Computed values

NiCu8 in I4/mmm by PET-OMat-S (machine-learned potential) (remark: without LO-TO splitting) → highest optical phonon frequency at Γ 230 1/cm